## C$_2$H$_8$Cl$_2$CuN$_4$ in C2/c, (100) face, top layer CuNCl, then N
r2SCAN+rVV10 results
local magnetic moment of the topmost Cu atoms: 0.46 Bohr magnetons

## beta-BiFeO$_3$ in Pnma, (110) face, top layer Bi, then half a layer of O, O and O
r2SCAN+U results
local magnetic moment of the topmost Fe atoms: 3.70 Bohr magnetons

## ZnMnSnF$_6$ in P$\bar{3}$1c, (10$\bar{1}$2) face, top layer 2 F, then F
r2SCAN+U results
local magnetic moment of the topmost Mn atoms: 4.11 Bohr magnetons

## columbite NiNb$_2$O$_6$, (010) face, top layer 6 O, then Ni
r2SCAN+U results
local magnetic moment of the topmost Ni atoms: 1.65 Bohr magnetons

## ZnFeSnO$_4$ in Imma, (101) face, top layer half a layer of Fe, then Zn
r²SCAN results
local magnetic moment of the topmost Fe atoms: 3.10 Bohr magnetons

## Ca$_4$FeN$_4$ in Ibca, (011) face, top layer N, then half a layer of N, Ca, Fe, Ca, Ca, 2 N, 2 Ca and N
r²SCAN results
local magnetic moment of the topmost Fe atoms: 1.49 Bohr magnetons

## TiAu$_2$ in I4/mmm, (001) face, top layer Au, then Ti
r²SCAN results
local magnetic moment of the topmost Ti atoms: 0.73 Bohr magnetons

## Sc$_2$FeGe$_2$ in C2/m, (001) face, top layer Sc, then Ge
r²SCAN results
local magnetic moment of the topmost Fe atoms: 2.44 Bohr magnetons